When AlNi6Ge (space group P4/mmm) is calculated with r2SCAN + spin-orbit coupling, the magneto-crystalline anisotropy energy E_MCA is 0.0007 meV per magnetic atom and the net spin magnetization is 0.16 T.